Simulation summary

Compound, Space group, Method, Result
BaCaTe2, #123, r2SCAN+D3(BJ), unit-cell volume 152.5 Å³; number of atoms in the cell 4
Mg2BC2, #139, rev-vdW-DF2, volume of the unit cell (Z = 2) 115.0 Å³; volume per atom 11.50 Å³
SrAl2Te4, I4/m, r2SCAN+rVV10, cell volume 476.6 Å³; number of formula units Z 2
Ac2S3, #62, HSE, cell volume V (20 atoms) 554.8 Å³
InAl6As3Sb4, #160, GGA-PBEsol, cell volume (hexagonal axes) 1144 Å³; number of formula units Z 3
MoAlCu4, #5, PET-OMat-S (machine-learned potential), cell volume V 158.0 Å³; number of atoms in the cell 12; volume per atom 13.16 Å³
Li2KInCl6, #148, GGA-PBEsol, "unit cell volume (hexagonal axes, Z = 3) 781.0 Å³; volume per atom 26.03 Å³"
In2Ga3Al3P8, P3m1, r²SCAN, conventional cell volume 346.3 Å³; number of atoms in the cell 16; volume per atom 21.64 Å³